According to MACE-MPA-0 (machine-learned potential), CaAg2SiSeS3 (P1) (remark: doubtful: it relaxed to a cell whose proportions differ from the given one's by over 8%) has a unit cell volume of 177.2 Å³ and a number of formula units Z of 1.

At the SevenNet-l3i5+D3(BJ) (machine-learned potential) level, rhombohedral GaAlBi2O6 (R3, rhombohedral) shows a volume of the unit cell (hexagonal axes) of 346.1 Å³ and a number of atoms in the cell of 30.

At the MACE-MPA-0+D3(BJ) (machine-learned potential) level, hexagonal AlInO3 (P63/mmc, hexagonal) shows a cell volume (Z = 2) of 110.3 Å³.

At the PET-OMat-S (machine-learned potential) level, tetragonal SnCo4Sc5 (P4/mmm, tetragonal) shows a volume of the conventional unit cell of 168.1 Å³ and a number of formula units Z of 1.

According to PBEsol, tetragonal AlNiScN (P4/nmm, tetragonal) has a volume of the unit cell (8 atoms) of 101.2 Å³ and a volume per atom of 12.66 Å³.

According to PBE+D3, fluorite-type barium fluoride has a unit-cell volume (Z = 4) of 239.0 Å³.

According to vdW-DF3-opt2, tetragonal PbRhIrTi (I-4m2, tetragonal) has a volume of the conventional unit cell (Z = 2) of 130.7 Å³.

At the HSE06 level, trigonal AlGaZnAs2Se (P3m1, trigonal) shows a unit cell volume of 138.4 Å³, a number of formula units Z of 1 and a volume per atom of 23.06 Å³.

At the optB88-vdW level, tetragonal Sr2GeSiN4 (I-4, tetragonal) shows a unit cell volume of 225.5 Å³ and a number of formula units Z of 2.

At the revPBE+D3 level, orthorhombic nickel monoboride (NiB) (Cmcm, orthorhombic) shows a unit-cell volume of 62.00 Å³ and a number of formula units Z of 4.

According to LDA, hexagonal Na3Bi (P63/mmc) has a volume of the unit cell of 231.4 Å³, a number of atoms in the cell of 8 and a volume per atom of 28.92 Å³.

According to r²SCAN, orthorhombic Al5CuZr2 (Pbam, orthorhombic) has a unit-cell volume (Z = 2) of 265.0 Å³.

At the mBEEF level, orthorhombic scandium digermanide (ScGe2) (Cmcm, orthorhombic) shows a cell volume (Z = 4) of 218.5 Å³ and a volume per atom of 18.21 Å³.

According to MACE-MPA-0 (machine-learned potential), monoclinic scandium niobate (ScNbO4) (C2/m, monoclinic) has a conventional cell volume of 341.7 Å³, a number of formula units Z of 4 and a volume per atom of 14.24 Å³.

At the r²SCAN+D3(BJ) level, trigonal InSiTe3 (P-31m, trigonal) shows a volume of the unit cell (Z = 2) of 313.2 Å³.

According to MACE-MPA-0 (machine-learned potential), rhombohedral Al4NiPt3 (R3, rhombohedral) has a cell volume V (hexagonal axes, Z = 3) of 340.5 Å³.